First-principles data

VO$_2$(M2) by r²SCAN+U => mean electron effective mass 1.10 m_e
trigonal LiInS$_2$ in P3m1, No. 156 by hybrid DFT (HSE06) => mean electron effective mass 0.56 m_e
monoclinic SrSb$_2$S$_4$ in Cc, No. 9 by r²SCAN+rVV10 => mean electron effective mass 0.86 m_e
LiTlPtF6 in P-31c by DFT (r2SCAN) => mean electron effective mass 6.00 m_e